| formula | space group | method | result |
|---|---|---|---|
| C28H18Cl6Cu2N2O16 | P-1 | r2SCAN+rVV10 | mean Bader basin volume (N) 12.8 Å³; mean Bader basin volume (H) 3.4 Å³; mean Bader basin volume (Cu) 10.6 Å³; mean Bader basin volume (C) 8.4 Å³; mean Bader basin volume (O) 16.0 Å³; mean Bader basin volume (Cl) 28.7 Å³ |
| CoCeLi2H8 | P-3m1 | r²SCAN | mean Bader basin volume (Li) 3.2 Å³; mean Bader basin volume (Ce) 19.9 Å³; mean Bader basin volume (Co) 10.9 Å³; mean Bader basin volume (H) 7.9 Å³ |
| C8H6Br2O2 | P2_1/c | r2SCAN+rVV10 | mean Bader basin volume (C) 9.4 Å³; mean Bader basin volume (H) 5.2 Å³; mean Bader basin volume (O) 16.1 Å³; mean Bader basin volume (Br) 36.8 Å³ |
| Ru2MoNb5 | I4/mmm | r²SCAN | mean Bader basin volume (Nb) 14.8 Å³; mean Bader basin volume (Mo) 17.9 Å³; mean Bader basin volume (Ru) 19.8 Å³ |
| C10H12N2NiO6S2 | P-1 | r2SCAN+rVV10 | mean Bader basin volume (N) 12.1 Å³; mean Bader basin volume (H) 4.3 Å³; mean Bader basin volume (Ni) 8.8 Å³; mean Bader basin volume (C) 10.1 Å³; mean Bader basin volume (O) 15.9 Å³; mean Bader basin volume (S) 13.7 Å³ |
| Ga2CuMg3Y3 | P-62m | r²SCAN | mean Bader basin volume (Y) 18.1 Å³; mean Bader basin volume (Mg) 8.6 Å³; mean Bader basin volume (Cu) 41.5 Å³; mean Bader basin volume (Ga) 38.6 Å³ |
| V4C2PS | P-6m2 | r²SCAN | mean Bader basin volume (V) 8.3 Å³; mean Bader basin volume (C) 11.0 Å³; mean Bader basin volume (P) 16.9 Å³; mean Bader basin volume (S) 17.0 Å³ |
| Bi2Pt7MgP2 | I4/mmm | r²SCAN | mean Bader basin volume (Mg) 5.1 Å³; mean Bader basin volume (Pt) 20.6 Å³; mean Bader basin volume (Bi) 23.7 Å³; mean Bader basin volume (P) 14.8 Å³ |
| Cs4H2S | I-42d | r2SCAN+rVV10 | mean Bader basin volume (Cs) 39.8 Å³; mean Bader basin volume (H) 22.1 Å³; mean Bader basin volume (S) 39.7 Å³ |
| ReLiK4O6 | C2/m | r²SCAN | mean Bader basin volume (K) 17.8 Å³; mean Bader basin volume (Li) 4.1 Å³; mean Bader basin volume (Re) 8.8 Å³; mean Bader basin volume (O) 16.1 Å³ |
| Au2CaO4 | I4_1/a | r²SCAN | mean Bader basin volume (Ca) 11.8 Å³; mean Bader basin volume (Au) 15.4 Å³; mean Bader basin volume (O) 12.1 Å³ |
| La5SrF17 | P1 | r²SCAN | mean Bader basin volume (Sr) 16.4 Å³; mean Bader basin volume (La) 17.2 Å³; mean Bader basin volume (F) 13.3 Å³ |
| Eu5Pd2 | C2/c | r²SCAN | mean Bader basin volume (Eu) 29.0 Å³; mean Bader basin volume (Pd) 38.4 Å³ |
| Cu6CaAs2 | P4/mmm | r²SCAN | mean Bader basin volume (Ca) 14.1 Å³; mean Bader basin volume (Cu) 12.5 Å³; mean Bader basin volume (As) 23.7 Å³ |
| Co3Ge2 | Cmcm | r²SCAN | mean Bader basin volume (Co) 11.6 Å³; mean Bader basin volume (Ge) 13.8 Å³ |
| Zn2Ag7Sr3 | R-3m | r²SCAN | mean Bader basin volume (Sr) 20.3 Å³; mean Bader basin volume (Ag) 24.3 Å³; mean Bader basin volume (Zn) 17.2 Å³ |
| MoZnF5 | C2/c | r2SCAN+U | mean Bader basin volume (Zn) 9.2 Å³; mean Bader basin volume (Mo) 13.3 Å³; mean Bader basin volume (F) 14.7 Å³ |
| Ba2NaCsCl6 | R3 | r2SCAN+rVV10 | mean Bader basin volume (Cs) 39.4 Å³; mean Bader basin volume (Na) 10.1 Å³; mean Bader basin volume (Ba) 28.0 Å³; mean Bader basin volume (Cl) 39.1 Å³ |
| C10H9N3O2 | P2_1 | r2SCAN+rVV10 | mean Bader basin volume (C) 9.4 Å³; mean Bader basin volume (H) 5.5 Å³; mean Bader basin volume (O) 17.8 Å³; mean Bader basin volume (N) 13.7 Å³ |
| CrMgKTe3 | P2_1/m | r2SCAN+rVV10 | mean Bader basin volume (K) 22.9 Å³; mean Bader basin volume (Mg) 6.8 Å³; mean Bader basin volume (Cr) 13.3 Å³; mean Bader basin volume (Te) 46.7 Å³ |
| InIrRuTi | F-43m | r²SCAN | mean Bader basin volume (Ti) 9.2 Å³; mean Bader basin volume (Ru) 17.9 Å³; mean Bader basin volume (Ir) 21.0 Å³; mean Bader basin volume (In) 13.9 Å³ |
| Rb3BiBr6 | Pnma | r2SCAN+rVV10 | mean Bader basin volume (Rb) 29.0 Å³; mean Bader basin volume (Bi) 21.7 Å³; mean Bader basin volume (Br) 41.7 Å³ |
| Mg2SbH | P2_1/m | r²SCAN | mean Bader basin volume (Mg) 7.5 Å³; mean Bader basin volume (Sb) 59.5 Å³; mean Bader basin volume (H) 15.7 Å³ |
| PtZr3S | Cmcm | r²SCAN | mean Bader basin volume (Zr) 16.1 Å³; mean Bader basin volume (Pt) 29.6 Å³; mean Bader basin volume (S) 21.1 Å³ |
| Ti3SbTe3 | P6_3/m | r2SCAN+rVV10 | mean Bader basin volume (Ti) 11.5 Å³; mean Bader basin volume (Sb) 30.1 Å³; mean Bader basin volume (Te) 37.6 Å³ |
| V2MoSn | P4/mmm | r²SCAN | mean Bader basin volume (V) 11.8 Å³; mean Bader basin volume (Mo) 18.0 Å³; mean Bader basin volume (Sn) 21.4 Å³ |
| PuIr3B2 | P6/mmm | r²SCAN | mean Bader basin volume (Pu) 18.0 Å³; mean Bader basin volume (Ir) 16.6 Å³; mean Bader basin volume (B) 6.5 Å³ |
| TiSe2 | R-3m | r2SCAN+rVV10 | mean Bader basin volume (Ti) 9.5 Å³; mean Bader basin volume (Se) 31.6 Å³ |
| Ni3Sc4Y2C3 | C2/c | r²SCAN | mean Bader basin volume (Y) 15.6 Å³; mean Bader basin volume (Sc) 10.2 Å³; mean Bader basin volume (Ni) 22.2 Å³; mean Bader basin volume (C) 17.1 Å³ |
| RbNaN2H4 | Pnma | r2SCAN+rVV10 | mean Bader basin volume (Rb) 26.0 Å³; mean Bader basin volume (Na) 9.3 Å³; mean Bader basin volume (N) 20.3 Å³; mean Bader basin volume (H) 4.8 Å³ |
| Rb2S2 (rubidium disulfide) | P-62m | r2SCAN+rVV10 | mean Bader basin volume (Rb) 29.5 Å³; mean Bader basin volume (S) 35.6 Å³ |
| PuNi3-type Fe3Gd | - | r²SCAN | mean Bader basin volume (Gd) 17.4 Å³; mean Bader basin volume (Fe) 15.5 Å³ |